Task: estimate the PET-MAD, harmonic, on a structure that the potential relaxed and DFT didn't result for sulfur monoxide (P21).
Answer: lowest Γ-point optical phonon frequency from a machine-learned potential (negative if imaginary) -25 cm-1, ML-potential frequency of the top Gamma-point phonon excluding the LO shift 1337 cm-1, lowest phonon frequency at cell-doubling wavevectors from a machine-learning potential (negative if imaginary) -25 cm-1, most negative phonon frequency (MLIP, 0 if no imaginary modes) -25 cm-1 and highest phonon frequency from a machine-learned interatomic potential 1337 cm-1

Q: What does a learned potential, harmonic, on a structure that the potential relaxed and DFT didn't give for palladium(II) chloride (Pbam)?
A: The lowest Γ-point optical phonon frequency from a machine-learned potential (negative if imaginary) is -9 cm-1, the ML-potential frequency of the top Gamma-point phonon excluding the LO shift is 359 cm-1, the lowest phonon frequency at cell-doubling wavevectors from a machine-learning potential (negative if imaginary) is -9 cm-1 and the highest phonon frequency from a machine-learned interatomic potential is 375 cm-1.

Q: What does PET-MAD, harmonic, on a structure that the potential relaxed and DFT didn't give for Pb2InGaTe5 (Pna21)?
A: The lowest Γ-point optical phonon frequency from a machine-learned potential (negative if imaginary) is 15 cm-1, the ML-potential frequency of the top Gamma-point phonon excluding the LO shift is 217 cm-1, the lowest phonon frequency at cell-doubling wavevectors from a machine-learning potential (negative if imaginary) is 8 cm-1, the most negative phonon frequency (MLIP, 0 if no imaginary modes) is 0 cm-1, the highest phonon frequency from a machine-learned interatomic potential is 217 cm-1 and the average phonon frequency from a machine-learning interatomic potential is 94 cm-1.

Task: estimate the a learned potential, harmonic, on a structure that the potential relaxed and DFT didn't result for YScHfSe5 (C2).
Answer: lowest Γ-point optical phonon frequency from a machine-learned potential (negative if imaginary) 10 cm-1, ML-potential frequency of the top Gamma-point phonon excluding the LO shift 294 cm-1, lowest phonon frequency at cell-doubling wavevectors from a machine-learning potential (negative if imaginary) 3 cm-1, most negative phonon frequency (MLIP, 0 if no imaginary modes) 0 cm-1, highest phonon frequency from a machine-learned interatomic potential 309 cm-1 and average phonon frequency from a machine-learning interatomic potential 151 cm-1